First-principles data

[HSE06] AgYPo2 (P3m1, #156): conventional cell volume = 139.2 Å³, number of formula units Z = 1
[PBEsol] TiIrAl (P3m1): conventional cell volume = 44.79 Å³, number of formula units Z = 1